{"formula": "InBa5", "sg": "P4/mmm", "xc": "HSE12", "remark": "without LO-TO splitting", "highest Γ-point phonon frequency [1/cm]": 80}
{"formula": "AgHg2AlTe4", "sg": "I-42m", "xc": "PBEsol", "remark": "without LO-TO splitting", "highest Γ-point phonon frequency [1/cm]": 293}